Computed values

- CaGe38TcTe8Se32 [P1]: DFT-r2SCAN crystal density 5.25 g/cm3, energy relative to competing phases 105 meV atom⁻¹, E_coh per atom 3.35 eV atom⁻¹
- Co4GaS8 [F-43m]: DFT-r2SCAN crystal density 4.31 g/cm3
- Cu6CdZn5 [P-3m1]: DFT-r2SCAN crystal density 8.71 g/cm3, E_coh per atom 2.71 eV atom⁻¹, density of states at the Fermi energy 0.228 per eV per atom
- Sr4Tl2N [I41/amd]: DFT-r2SCAN crystal density 6.12 g/cm3, energy relative to competing phases -12 meV atom⁻¹, E_coh per atom 2.91 eV atom⁻¹, density of states at the Fermi energy 0.45 per eV per atom
- ordered Mg0.5Cd0.5B2 [Pmmm]: DFT-r2SCAN crystal density 4.822 g/cm3, ⟨dNN⟩ 2.040 Å, mean nearest-neighbour (NN) distance of magnesium for a coordination number of 12 2.572 Å, mean nearest-neighbour (NN) distance of cadmium for a coordination number of 12 2.582 Å
- KBa2CrNbReO9 [P6_3mc]: DFT-r2SCAN crystal density 6.57 g/cm3, energy relative to competing phases 37 meV atom⁻¹, E_coh per atom 5.84 eV atom⁻¹, density of states at the Fermi energy 0.26 per eV per atom
- U4Co7B6 [Im-3m]: DFT-r2SCAN crystal density 11.04 g/cm3, E_coh per atom 5.58 eV atom⁻¹, density of states at the Fermi energy 0.526 per eV per atom
- Cs10Pt3Ge4 [I-42m]: DFT-r2SCAN crystal density 5.17 g/cm3, energy relative to competing phases 165 meV atom⁻¹, E_coh per atom 2.44 eV atom⁻¹
- LaNi2Si2 [I4/mmm]: DFT-r2SCAN crystal density 6.37 g/cm3, energy relative to competing phases -9 meV atom⁻¹, E_coh per atom 5.29 eV atom⁻¹, density of states at the Fermi energy 0.72 per eV per atom
- a-HfSiOxNy (Hf:Si = 59:41, O:N = 67:33): r2SCAN+rVV10 (remark: a learned potential made the glass) mass per unit volume 6.872 g/cm3, Young's modulus (Y) 130.705 GPa, mean number of nearest neighbours around a cation 5.122, bond length (mean) 1.984 Å, ΔE_form -2.695 eV atom⁻¹
- Ti3C2Se [P-3m1]: DFT-r2SCAN crystal density 5.49 g/cm3, E_coh per atom 6.38 eV atom⁻¹, density of states at the Fermi energy 0.356 per eV per atom
- Nb15Al3Sn2 [P4_2/m]: DFT-r2SCAN crystal density 7.92 g/cm3, energy relative to competing phases 22 meV atom⁻¹, E_coh per atom 5.91 eV atom⁻¹, density of states at the Fermi energy 1.27 per eV per atom